Computed values

NaSrCmWO6 in F-43m | DFT-r2SCAN | net magnetisation 0.00 μB per formula unit
RaCuCmSe3 in Cmcm | r2SCAN+rVV10 | net magnetisation 0.00 μB per formula unit
Mn2AmCmO6 in Pmn2_1 | r2SCAN+U | net magnetisation 5 μB per formula unit | saturation magnetic polarisation Js 0.49 T | spin polarisation at the Fermi level 17 %
CmHSe in P-6m2 | DFT-r2SCAN | net magnetisation 0.00 μB per formula unit